CaScSb (space group I4/mmm) by GGA-PBEsol → cell volume V 320.3 Å³, number of atoms in the cell 12
Cr₇Ir (space group P4/mmm) by r²SCAN (remark: doubtful) → cell volume V (Z = 1) 106.3 Å³
In₄AlP₄Sb (space group Cm) by PBEsol+D3 → cell volume V 517.7 Å³, number of formula units Z 2
K₂Li₄Mn₂O₅ (space group P2₁/c) by PBE+U → cell volume V 380.1 Å³, number of atoms in the cell 26
LiNbFeSn (space group F4̄3m) by MACE-MPA-0 (machine-learned potential) → cell volume V (16 atoms) 227.0 Å³, volume per atom 14.19 Å³
Si3C2Ge (space group P63mc) by rev-vdW-DF2 → cell volume V 167.3 Å³, number of atoms in the cell 12
TiNbN₂ (space group P4/mmm) by GGA-PBEsol → cell volume V (4 atoms) 39.78 Å³
GaAl5PAs5 (space group Pm) by PET-OMat-S (machine-learned potential) → cell volume V 277.2 Å³, number of atoms in the cell 12
Hf2GeSiO8 (space group C2/m) by r²SCAN → cell volume V 251.5 Å³, number of formula units Z 2, volume per atom 10.48 Å³
CuB₆TeSe (space group Aea2) by r²SCAN → cell volume V (72 atoms) 997.9 Å³, volume per atom 13.86 Å³
AgAuPdSn (space group Pmn21) by GGA-PBEsol → cell volume V (8 atoms) 138.0 Å³, volume per atom 17.25 Å³
Pd₂Te (space group I4/mmm) by PET-MAD-S 1.6 (machine-learned potential) → cell volume V (Z = 2) 107.9 Å³, volume per atom 17.98 Å³
RbPSe₆ (space group Pca2₁) by r²SCAN → cell volume V (32 atoms) 979.5 Å³
Cs₂SiF₆ (space group P3̄m1) by r²SCAN → cell volume V (Z = 1) 157.0 Å³
PdAuSn8 (space group C222) by GGA-PBEsol → cell volume V (Z = 2) 492.1 Å³
Zn₂TiMnO₆ (space group P4/mmm) by DFT-LDA (remark: not the ground state) → cell volume V (Z = 1) 101.2 Å³
BiNbO₄ (space group C2/c) by r²SCAN+rVV10 → cell volume V (Z = 4) 312.5 Å³
ordered In₀.₅Ga₀.₅ (space group Pm3̄m) by SevenNet-0 (machine-learned potential) → cell volume V (2 atoms) 47.34 Å³
Hg₄SeS₂Te (space group Pm) by HSE → cell volume V 233.0 Å³, number of formula units Z 1, volume per atom 29.12 Å³
CaCdGe (space group P6̄2m) by r²SCAN → cell volume V 206.6 Å³, number of formula units Z 3, volume per atom 22.96 Å³
HgSiNBi (space group P3m1) by r²SCAN+rVV10 → cell volume V 91.22 Å³, number of atoms in the cell 4, volume per atom 22.81 Å³
KB₄N₄ (space group R3̄m) by r²SCAN+rVV10 → cell volume V (hexagonal axes) 967.1 Å³, number of formula units Z 6
CuScO₂ (space group P4/mmm) by DFT-LDA → cell volume V (Z = 1) 39.77 Å³
V₁₂NiPt₃ (space group Pmmm) by r²SCAN → cell volume V 215.7 Å³, number of formula units Z 1